First-principles data

We ran r2SCAN on La12Ag5In (space group Immm) and found that its E_above_hull is 38 meV/atom, its energy of cohesion is 3.75 eV/atom, its total DOS at the Fermi energy is 1.25 per eV per atom, its bare electronic specific heat coefficient γ is 53.1 mJ/(mol K²) and its crystal density is 6.68 g/cc. When Rh4Cu5 (space group I4/mmm) is calculated with r2SCAN, the E_above_hull is 68 meV/atom, the energy of cohesion is 4.51 eV/atom, the total DOS at the Fermi energy is 1.09 per eV per atom, the bare electronic specific heat coefficient γ is 23.13 mJ/(mol K²) and the crystal density is 10.67 g/cc. When Ni2IrZn6 (space group P-3m1) is calculated with r2SCAN, the E_above_hull is 93 meV/atom, the energy of cohesion is 2.97 eV/atom, the total DOS at the Fermi energy is 0.45 per eV per atom, the bare electronic specific heat coefficient γ is 9.45 mJ/(mol K²), the crystal density is 10.09 g/cc and the formation enthalpy with spin-orbit coupling is -0.155 eV/atom. When Hf4SiC2As (space group P-6m2) is calculated with r2SCAN, the E_above_hull is 87 meV/atom, the energy of cohesion is 6.99 eV/atom, the total DOS at the Fermi energy is 0.31 per eV per atom, the bare electronic specific heat coefficient γ is 5.92 mJ/(mol K²), the crystal density is 11.15 g/cc and the formation enthalpy with spin-orbit coupling is -0.963 eV/atom. We ran r2SCAN on RhGe2 (space group I4/mcm) and found that its E_above_hull is 123 meV/atom, its energy of cohesion is 4.65 eV/atom, its total DOS at the Fermi energy is 0.35 per eV per atom, its bare electronic specific heat coefficient γ is 2.49 mJ/(mol K²) and its crystal density is 8.76 g/cc. We ran r²SCAN+rVV10 on Sb3O2S2 (space group C2/m) and found that its E_above_hull is 83 meV/atom, its energy of cohesion is 3.65 eV/atom, its total DOS at the Fermi energy is 0.26 per eV per atom, its bare electronic specific heat coefficient γ is 4.27 mJ/(mol K²), its crystal density is 5.37 g/cc and its formation enthalpy with spin-orbit coupling is -0.750 eV/atom. We ran r2SCAN on Y4Pt5Cu (space group C2/m) and found that its E_above_hull is 4 meV/atom, its energy of cohesion is 6.05 eV/atom, its total DOS at the Fermi energy is 0.40 per eV per atom, its bare electronic specific heat coefficient γ is 9.5 mJ/(mol K²), its crystal density is 11.48 g/cc and its formation enthalpy with spin-orbit coupling is -1.139 eV/atom. We ran r²SCAN+rVV10 on LaCu2Sb2O4Se2 (space group I4/mmm) and found that its E_above_hull is 40 meV/atom, its energy of cohesion is 4.67 eV/atom, its total DOS at the Fermi energy is 0.20 per eV per atom, its bare electronic specific heat coefficient γ is 5.2 mJ/(mol K²), its crystal density is 6.65 g/cc and its formation enthalpy with spin-orbit coupling is -1.495 eV/atom. When L12 YPd3 (space group Pm-3m) is calculated with r2SCAN, the E_above_hull is 0.0 meV/atom, the energy of cohesion is 4.99 eV/atom, the total DOS at the Fermi energy is 0.31 per eV per atom, the bare electronic specific heat coefficient γ is 2.92 mJ/(mol K²) and the crystal density is 9.87 g/cc. Experimentally, YPd3 (Pm-3m) has a Sommerfeld coefficient of 3.48 mJ/(mol K²) (polycrystal, low-temperature specific heat). We ran r2SCAN on Sr3Pd2Pt7 (space group R-3m) and found that its E_above_hull is 0.0 meV/atom, its energy of cohesion is 5.23 eV/atom, its total DOS at the Fermi energy is 0.53 per eV per atom, its bare electronic specific heat coefficient γ is 15.0 mJ/(mol K²), its crystal density is 13.27 g/cc and its formation enthalpy with spin-orbit coupling is -0.755 eV/atom. When Zr3Pd2Ga4 (space group C2/m) is calculated with r2SCAN, the E_above_hull is 50 meV/atom, the energy of cohesion is 4.78 eV/atom, the total DOS at the Fermi energy is 0.60 per eV per atom, the bare electronic specific heat coefficient γ is 12.69 mJ/(mol K²) and the crystal density is 8.13 g/cc. When MgGa2Al3 (space group C2/m) is calculated with r2SCAN, the E_above_hull is 98 meV/atom, the energy of cohesion is 3.00 eV/atom, the total DOS at the Fermi energy is 0.37 per eV per atom, the bare electronic specific heat coefficient γ is 5.22 mJ/(mol K²) and the crystal density is 3.90 g/cc. We ran r2SCAN on ordered YMg0.5Zn1.5Au2 (space group P-4m2) and found that its E_above_hull is 77 meV/atom, its energy of cohesion is 3.39 eV/atom, its total DOS at the Fermi energy is 0.45 per eV per atom, its bare electronic specific heat coefficient γ is 5.35 mJ/(mol K²), its crystal density is 9.99 g/cc and its formation enthalpy with spin-orbit coupling is -0.606 eV/atom. We ran r2SCAN on Ca5Pt (space group C2/m) and found that its E_above_hull is 96 meV/atom, its energy of cohesion is 3.02 eV/atom, its total DOS at the Fermi energy is 0.67 per eV per atom, its bare electronic specific heat coefficient γ is 9.48 mJ/(mol K²), its crystal density is 3.14 g/cc and its formation enthalpy with spin-orbit coupling is -0.320 eV/atom. We ran r2SCAN on Mn2CrGa (space group Fm-3m) and found that its E_above_hull is 0.0 meV/atom, its energy of cohesion is 3.35 eV/atom, its total DOS at the Fermi energy is 0.57 per eV per atom, its bare electronic specific heat coefficient γ is 5.32 mJ/(mol K²) and its crystal density is 6.64 g/cc. When WGa4 (space group Im-3m) is calculated with r2SCAN, the E_above_hull is 0.0 meV/atom, the energy of cohesion is 3.96 eV/atom, the total DOS at the Fermi energy is 0.04 per eV per atom, the bare electronic specific heat coefficient γ is 0.55 mJ/(mol K²), the crystal density is 7.70 g/cc and the formation enthalpy with spin-orbit coupling is -0.078 eV/atom.